F3 P3 Pb2 Ti2 in Pmmm, No. 47 was studied in PBEsol, where its theoretical band gap equals 0.00 eV.